Calculated properties

WSe6ICl6 [P-1] / r²SCAN+U+rVV10 / elastic constant (C11) 32.4 GPa / elastic constant (C12) 8.9 GPa / elastic constant (C13) 13.5 GPa / elastic constant (C22) 24.8 GPa / elastic constant (C23) 11.6 GPa / elastic constant (C33) 28.8 GPa
HfPd9Cu2 [P4/mmm] / DFT-r2SCAN / elastic constant (C11) 223 GPa / elastic constant (C12) 153 GPa / elastic constant (C13) 161 GPa / elastic constant (C33) 216 GPa / elastic constant (C44) 88.4 GPa / elastic constant (C66) 77.6 GPa
La5Pb3 [P63/mcm] / DFT-r2SCAN / elastic constant (C11) 88.0 GPa / elastic constant (C12) 36.4 GPa / elastic constant (C13) 28.2 GPa / elastic constant (C33) 64.2 GPa / elastic constant (C44) 24.9 GPa
ABW-type LiZnPO4·H2O / DFT-r2SCAN / elastic constant (C44) 30.0 GPa / elastic constant (C55) 18.0 GPa / elastic constant (C66) 22.0 GPa
parafransoletite (Ca3Be2(HPO4)2(PO4)2·4H2O) / DFT-r2SCAN / elastic constant (C45) 5.7 GPa / elastic constant (C46) 2.6 GPa / elastic constant (C56) 1.5 GPa
Cu5(NH3)4(CN)6 [P21/c] / r²SCAN+rVV10 / elastic constant (C46) 4.9 GPa
LuFe2O4 [Pm] / r²SCAN+U and HSE06 / elastic constant (C46) 1.3 GPa
Cu8Fe2O5(PO4)4 [C2] / r²SCAN+U / elastic constant (C11) 132 GPa / elastic constant (C12) 66.9 GPa / elastic constant (C13) 76.9 GPa / elastic constant (C22) 179 GPa / elastic constant (C23) 83.1 GPa / elastic constant (C33) 218 GPa
BaUO2(PO4)F [P21/c] / DFT-r2SCAN / elastic constant (C44) 25.7 GPa / elastic constant (C55) 21.7 GPa / elastic constant (C66) 45.1 GPa / elastic constant (C15) 4.6 GPa / elastic constant (C25) 3.9 GPa / elastic constant (C35) 3.2 GPa
Sr2NiHfO6 [Fm-3m] / r²SCAN+U / elastic constant (C11) 364 GPa / elastic constant (C12) 88.5 GPa / elastic constant (C44) 100 GPa
Y3Ir2Si4 [C2/m] / DFT-r2SCAN / elastic constant (C11) 179 GPa / elastic constant (C12) 95.1 GPa / elastic constant (C13) 66.6 GPa / elastic constant (C22) 237 GPa / elastic constant (C23) 58.9 GPa / elastic constant (C33) 263 GPa
LaMg5Ni [Cmcm] / DFT-r2SCAN / elastic constant (C44) 24.5 GPa / elastic constant (C55) 48.9 GPa / elastic constant (C66) 30.3 GPa
Ag6Au3In2 [C2/m] / DFT-r2SCAN / elastic constant (C46) 2.7 GPa
V4C2AsS [P-6m2] / DFT-r2SCAN / elastic constant (C11) 353 GPa / elastic constant (C12) 113 GPa / elastic constant (C13) 159 GPa / elastic constant (C33) 353 GPa / elastic constant (C44) 159 GPa
LaCo6As4 [P-6m2] / DFT-r2SCAN / elastic constant (C11) 234 GPa / elastic constant (C12) 65.3 GPa / elastic constant (C13) 46.3 GPa / elastic constant (C33) 171 GPa / elastic constant (C44) 69.1 GPa
BaTe2F10 [C2/c] / r²SCAN+rVV10 / elastic constant (C46) 4.9 GPa
CoNi3Si4 [P21/m] / DFT-r2SCAN / elastic constant (C44) 131 GPa / elastic constant (C55) 150 GPa / elastic constant (C66) 147 GPa / elastic constant (C15) -0.1 GPa / elastic constant (C25) -0.2 GPa / elastic constant (C35) 2.2 GPa
SrCu3Zn2 [Cmcm] / DFT-r2SCAN / elastic constant (C44) 38.9 GPa / elastic constant (C55) 26.2 GPa / elastic constant (C66) 19.1 GPa
Cs2Sb4O11 [C2/m] / DFT-r2SCAN / elastic constant (C11) 148 GPa / elastic constant (C12) 53.3 GPa / elastic constant (C13) 56.9 GPa / elastic constant (C22) 175 GPa / elastic constant (C23) 51.2 GPa / elastic constant (C33) 172 GPa
Ba4Ti3O10 [Fmm2] / DFT-r2SCAN / elastic constant (C11) 227 GPa / elastic constant (C12) 80.7 GPa / elastic constant (C13) 6.6 GPa / elastic constant (C22) 221 GPa / elastic constant (C23) 78.6 GPa / elastic constant (C33) 191 GPa
Mg4PtZn [F-43m] / DFT-r2SCAN / elastic constant (C11) 110 GPa / elastic constant (C12) 28.0 GPa / elastic constant (C44) 19.5 GPa
ErRhIn [P-62m] / DFT-r2SCAN / elastic constant (C11) 151 GPa / elastic constant (C12) 100 GPa / elastic constant (C13) 93.9 GPa / elastic constant (C33) 127 GPa / elastic constant (C44) 46.9 GPa
LaWFe11 [Imm2] / DFT-r2SCAN / elastic constant (C44) 57.8 GPa / elastic constant (C55) 65.1 GPa / elastic constant (C66) 74.7 GPa
Ba3GaAlSi2 [Imm2] / DFT-r2SCAN / elastic constant (C11) 92.4 GPa / elastic constant (C12) 14.7 GPa / elastic constant (C13) 18.0 GPa / elastic constant (C22) 71.1 GPa / elastic constant (C23) 24.3 GPa / elastic constant (C33) 62.9 GPa
SrIr2Al2 [P4/nmm] / DFT-r2SCAN / elastic constant (C11) 188 GPa / elastic constant (C12) 73.7 GPa / elastic constant (C13) 95.5 GPa / elastic constant (C33) 166 GPa / elastic constant (C44) 47.0 GPa / elastic constant (C66) 49.5 GPa
thortveitite-type chromium(II) diphosphate / r²SCAN+U / elastic constant (C46) 40.3 GPa
Mn(H2SO4)2(HSO4)2 [P21/c] / r²SCAN+U+rVV10 / elastic constant (C44) 12.3 GPa / elastic constant (C55) 16.0 GPa / elastic constant (C66) 24.8 GPa / elastic constant (C15) -3.2 GPa / elastic constant (C25) -2.8 GPa / elastic constant (C35) 3.5 GPa
Mn3InC [Pm-3m] / DFT-r2SCAN / elastic constant (C11) 228 GPa / elastic constant (C12) 56.8 GPa / elastic constant (C44) 59.7 GPa
C22H16N2O14 [P-1] / r²SCAN+rVV10 / elastic constant (C45) -1.7 GPa / elastic constant (C46) -1.7 GPa / elastic constant (C56) -2.4 GPa
Hf3GeN [Cmcm] / DFT-r2SCAN / elastic constant (C11) 281 GPa / elastic constant (C12) 137 GPa / elastic constant (C13) 123 GPa / elastic constant (C22) 253 GPa / elastic constant (C23) 117 GPa / elastic constant (C33) 351 GPa
Ti5Zn3 [P4/mmm] / DFT-r2SCAN / elastic constant (C11) 190 GPa / elastic constant (C12) 57.1 GPa / elastic constant (C13) 113 GPa / elastic constant (C33) 135 GPa / elastic constant (C44) 122 GPa / elastic constant (C66) 42.5 GPa
Y3Al2Sn4 [C2/m] / DFT-r2SCAN / elastic constant (C11) 97.0 GPa / elastic constant (C12) 36.1 GPa / elastic constant (C13) 30.4 GPa / elastic constant (C22) 104 GPa / elastic constant (C23) 62.4 GPa / elastic constant (C33) 92.0 GPa